DFT results

When Mo2Co5NiAl4 (space group I4/mmm) is calculated with r2SCAN, the formation energy is -0.31 eV per atom.
When monoclinic F6MgO2V2 (space group C2) is calculated with r2SCAN+U, the formation energy is -3.06 eV per atom.
When monoclinic Ca2CoO6W (space group C2/m) is calculated with r2SCAN+U, the formation energy is -2.61 eV per atom.
When CaAuBi (space group P63mc) is calculated with r2SCAN, the formation energy is -0.77 eV per atom.